compound & space group & case & theory & remark & ΔEf [eV per atom] & experiment \\
\hline
RbMgZnBO3Br2 & R3 & - & vdW-DF-cx & - & -2.2 & - \\
Li2WO3(TeO3) & P21/c & - & SCAN & - & -2.0 & - \\
Sc4GeTe3 & Cmmm & - & r2SCAN & - & -1.3 & - \\
Al6AsN5 & P31m & - & optB86b-vdW & doubtful: it includes the strain energy of another functional's geometry & -1.3 & - \\
RbPb & I41/acd & - & r2SCAN & - & -0.4 & - \\
CrB-type YSi & - & - & PBEsol & - & -0.9 & formation enthalpy -135 kJ/mol (298 K) \\
HfTi2Rh5 & Pbam & - & r2SCAN & - & -0.8 & - \\
GdIrAl2 & Cmcm & - & r2SCAN & - & -0.9 & - \\
B3ON2H & Cm & - & r2SCAN+rVV10 & - & -1.4 & - \\
FrRb3S2 & P-4m2 & - & r2SCAN+rVV10 & - & -1.2 & - \\
InAl2B2As5 & R3m & - & N12 & - & 0.1 & - \\
Ti2PtPdGa2 & P-6m2 & - & WC & - & -0.8 & - \\
Ta2Mn3Fe & Amm2 & - & r2SCAN & - & -0.1 & - \\
Cs2NaFeBr6 & Fm-3m & - & HSE06 & not the ground state & -1.5 & - \\
BaF3 & Pmmn & - & r2SCAN & - & -3.1 & - \\
CaRh4Sn6 & I-42m & - & r2SCAN & - & -0.6 & - \\
RbNaHg2I6 & R3 & - & r2SCAN+rVV10 & - & -0.8 & - \\
BaSrCdLaTe4 & Imma & Imma ordered phase, 50% dissimilar pairs & WC & doubtful: it includes the strain energy of another functional's geometry & -1.3 & - \\
rock-salt TmTe & Fm-3m & 4f electrons in the valence & PBE+U & - & -1.6 & - \\
bixbyite-type Tl2O3 & - & - & r2SCAN+rVV10, corrected for spin-orbit coupling & - & -0.8 & formation enthalpy -390.4 kJ/mol (cubic, 298 K) \\
Sr2CaPBi & P4/mmm & - & PET-MAD-S 1.6 (machine-learned potential) & - & -1.1 & - \\
Ta2AuAl3 & P63/mmc & - & r2SCAN & - & -0.4 & - \\
AlAsO4 & I-4 & - & r2SCAN & - & -2.2 & AlAsO4 (P3121): formation enthalpy -1431.1 kJ/mol (298.15 K) \\
Pr2Sn2O7 & Fd-3m & - & r2SCAN & - & -2.8 & - \\
TbDyAg2O4 & P-3m1 & - & r2SCAN & - & -2.5 & - \\
Cu2CdGe3S8 & P2 & - & r2SCAN & - & -0.4 & - \\
defect chalcopyrite ZnGa2Te4 & I-4 & - & r2SCAN+rVV10 & - & -0.4 & - \\
C9H16ClCuNO8 & P-1 & - & r2SCAN+rVV10 & - & -0.6 & - \\
PdIr3O8 & Cmmm & - & r2SCAN & - & -0.8 & - \\
Fr2LiTaTe4 & Fddd & - & r2SCAN+rVV10 & - & -0.9 & - \\
In8Ga3 & C2/m & - & optB88-vdW & doubtful: it includes the strain energy of another functional's geometry & 0.0 & - \\
CuBi2CrO6 & C2/m & - & PBEsol & doubtful & -1.3 & - \\